First-principles data

We ran DFT-r2SCAN on Co3 Hf1 Si2 (space group P6/mmm, #191) and found that its partial DOS of Hf 5d states at EF per eV and Hf atom is 0.29, its partial DOS of Co 3d states at EF per eV and Co atom is 0.52 and its partial DOS of Si 3p states at EF per eV and Si atom is 0.19.

We ran DFT-r2SCAN on C3 Ga3 Nb4 Sc2 (space group C2/c, #15) and found that its partial DOS of Sc 3d states at EF per eV and Sc atom is 0.87, its partial DOS of Nb 4d states at EF per eV and Nb atom is 0.83, its partial DOS of Ga 4s states at EF per eV and Ga atom is 0.049, its partial DOS of Ga 4p states at EF per eV and Ga atom is 0.28 and its partial DOS of C 2p states at EF per eV and C atom is 0.090.

When Ir1 S6 Ta2 (space group C2/m, #12) is calculated with r2SCAN+rVV10, the partial DOS of Ir 5d states at EF per eV and Ir atom is 0.059, the partial DOS of Ta 5d states at EF per eV and Ta atom is 0.39 and the partial DOS of S 3p states at EF per eV and S atom is 0.060.

We ran DFT-r2SCAN on MgCoNiGa (space group F-43m) and found that its partial DOS of Co 3d states at EF per eV and Co atom is 0.40, its partial DOS of Ni 3d states at EF per eV and Ni atom is 0.29, its partial DOS of Ga 4s states at EF per eV and Ga atom is 0.028 and its partial DOS of Ga 4p states at EF per eV and Ga atom is 0.26.

When Ca3IrAl3Si2 (space group P-62m) is calculated with DFT-r2SCAN, the partial DOS of Ca 3d states at EF per eV and Ca atom is 0.54, the partial DOS of Ir 5d states at EF per eV and Ir atom is 0.57, the partial DOS of Al 3p states at EF per eV and Al atom is 0.72 and the partial DOS of Si 3p states at EF per eV and Si atom is 0.56.

When Ag4 Li2 Pd3 (space group C2/m, #12) is calculated with DFT-r2SCAN, the partial DOS of Pd 4d states at EF per eV and Pd atom is 0.31 and the partial DOS of Ag 4d states at EF per eV and Ag atom is 0.048.

When In1 Ni2 Zn1 (space group Fm-3m, #225) is calculated with DFT-r2SCAN, the partial DOS of Ni 3d states at EF per eV and Ni atom is 0.65, the partial DOS of Zn 3d states at EF per eV and Zn atom is 0.011, the partial DOS of In 5s states at EF per eV and In atom is 0.056 and the partial DOS of In 5p states at EF per eV and In atom is 0.40.

When Ga1 In1 O1 Sc4 (space group Cmcm, #63) is calculated with DFT-r2SCAN, the partial DOS of Sc 3d states at EF per eV and Sc atom is 0.28, the partial DOS of In 5s states at EF per eV and In atom is 0.007, the partial DOS of In 5p states at EF per eV and In atom is 0.068, the partial DOS of Ga 4s states at EF per eV and Ga atom is 0.006, the partial DOS of Ga 4p states at EF per eV and Ga atom is 0.068 and the partial DOS of O 2p states at EF per eV and O atom is 0.008.

We ran DFT-r2SCAN on Sr3LaCd4 (space group P4/mmm) and found that its partial DOS of Sr 4d states at EF per eV and Sr atom is 0.74, its partial DOS of La 5d states at EF per eV and La atom is 0.98, its partial DOS of La 4f states at EF per eV and La atom is 0.15 and its partial DOS of Cd 4d states at EF per eV and Cd atom is 0.007.

We ran DFT-r2SCAN on Hf4O (space group R-3) and found that its partial DOS of Hf 5d states at EF per eV and Hf atom is 0.26 and its partial DOS of O 2p states at EF per eV and O atom is 0.015.

We ran DFT-r2SCAN on BaNi6Ga4 (space group P-6m2) and found that its partial DOS of Ba 5d states at EF per eV and Ba atom is 0.47, its partial DOS of Ni 3d states at EF per eV and Ni atom is 0.59, its partial DOS of Ga 4s states at EF per eV and Ga atom is 0.065 and its partial DOS of Ga 4p states at EF per eV and Ga atom is 0.36.

When Cu5 Si2 (space group Cmcm, #63) is calculated with DFT-r2SCAN, the partial DOS of Cu 3d states at EF per eV and Cu atom is 0.12 and the partial DOS of Si 3p states at EF per eV and Si atom is 0.52.